crystal	space group	theory	result
NiCu5Zn2	Pbam	r²SCAN	interband ε2 (0.5 eV) 142; interband ε2 (0.75 eV) 49; interband ε2 (1 eV) 26; interband ε2 (1.25 eV) 18; interband ε2 (1.5 eV) 19; interband ε2 (2 eV) 15
Y$_{5}$TaN$_{6}$	C2/m	r²SCAN	interband ε2 (3 eV) 3.5; interband ε2 (5 eV) 4.2
TaIr2Zn	Pmmm	r²SCAN	interband ε2 (0.5 eV) 18; interband ε2 (0.75 eV) 7.5; interband ε2 (1 eV) 12; interband ε2 (1.25 eV) 15; interband ε2 (1.5 eV) 18; interband ε2 (2 eV) 21
Sc$_{2}$RuPt$_{3}$Si$_{4}$	P-4m2	r²SCAN	interband ε2 (0.5 eV) 38; interband ε2 (0.75 eV) 38; interband ε2 (1 eV) 25; interband ε2 (1.25 eV) 17; interband ε2 (1.5 eV) 21; interband ε2 (2 eV) 19
TiNbGa$_{2}$	Amm2	r²SCAN	interband ε2 (0.5 eV) 30; interband ε2 (0.75 eV) 29; interband ε2 (1 eV) 26; interband ε2 (1.25 eV) 27; interband ε2 (1.5 eV) 23; interband ε2 (2 eV) 19
CaZnGe	P-6m2	r²SCAN	interband ε2 (3 eV) 9.9; interband ε2 (5 eV) 7.8
SrPt$_{4}$Zn$_{8}$	I4/mmm	r²SCAN	interband ε2 (3 eV) 7.5; interband ε2 (5 eV) 5.8
LaRh$_{2}$Bi	Pnma	r²SCAN	interband ε2 (3 eV) 13; interband ε2 (5 eV) 9.8
TiNbPt14	P4/mmm	r²SCAN	interband ε2 (0.5 eV) 106; interband ε2 (0.75 eV) 73; interband ε2 (1 eV) 45; interband ε2 (1.25 eV) 55; interband ε2 (1.5 eV) 66; interband ε2 (2 eV) 36
Ni$_{7}$AlP$_{2}$	I4/mmm	r²SCAN	interband ε2 (3 eV) 9.4; interband ε2 (5 eV) 5.8
NbRh$_{2}$Pd$_{2}$	Cmcm	r²SCAN	interband ε2 (3 eV) 26; interband ε2 (5 eV) 7.2
TaPd$_{8}$	I4/mmm	r²SCAN	interband ε2 (3 eV) 20; interband ε2 (5 eV) 6.0
MgPd2As	Cmcm	r²SCAN	interband ε2 (0.5 eV) 69; interband ε2 (0.75 eV) 35; interband ε2 (1 eV) 25; interband ε2 (1.25 eV) 22; interband ε2 (1.5 eV) 19; interband ε2 (2 eV) 12
La$_{3}$Bi$_{2}$Sb	Immm	r2SCAN+rVV10	interband ε2 (0.5 eV) 5.5; interband ε2 (0.75 eV) 12; interband ε2 (1 eV) 12; interband ε2 (1.25 eV) 13; interband ε2 (1.5 eV) 12; interband ε2 (2 eV) 9.6
V6RuGa	Pm-3	r²SCAN	interband ε2 (3 eV) 21; interband ε2 (5 eV) 12
YIrAl$_{4}$	Pmma	r²SCAN	interband ε2 (0.5 eV) 17; interband ε2 (0.75 eV) 20; interband ε2 (1 eV) 23; interband ε2 (1.25 eV) 26; interband ε2 (1.5 eV) 33; interband ε2 (2 eV) 32
Ca$_{2}$IrSi	Amm2	r²SCAN	interband ε2 (3 eV) 6.9; interband ε2 (5 eV) 4.6
LaSc$_{2}$NiIr$_{2}$Sn$_{3}$	Amm2	r²SCAN	interband ε2 (3 eV) 17; interband ε2 (5 eV) 9.5
Ag5PTe6	C2/m	r2SCAN+rVV10	interband ε2 (0.5 eV) 138; interband ε2 (0.75 eV) 60; interband ε2 (1 eV) 27; interband ε2 (1.25 eV) 15; interband ε2 (1.5 eV) 12; interband ε2 (2 eV) 20
InNb4S8	P63/mmc	r²SCAN	interband ε2 (3 eV) 11; interband ε2 (5 eV) 12
Au$_{4}$SnSb	F-43m	r²SCAN	interband ε2 (0.5 eV) 92; interband ε2 (0.75 eV) 52; interband ε2 (1 eV) 34; interband ε2 (1.25 eV) 25; interband ε2 (1.5 eV) 23; interband ε2 (2 eV) 18
Zr$_{2}$PdZn$_{6}$	P-3m1	r²SCAN	interband ε2 (0.5 eV) 103; interband ε2 (0.75 eV) 79; interband ε2 (1 eV) 47; interband ε2 (1.25 eV) 30; interband ε2 (1.5 eV) 23; interband ε2 (2 eV) 16
YPd15In4	P4/mmm	r²SCAN	interband ε2 (0.5 eV) 95; interband ε2 (0.75 eV) 35; interband ε2 (1 eV) 23; interband ε2 (1.25 eV) 22; interband ε2 (1.5 eV) 27; interband ε2 (2 eV) 30
Pd15AgBi4	P4/mmm	r²SCAN	interband ε2 (0.5 eV) 63; interband ε2 (0.75 eV) 55; interband ε2 (1 eV) 47; interband ε2 (1.25 eV) 43; interband ε2 (1.5 eV) 39; interband ε2 (2 eV) 35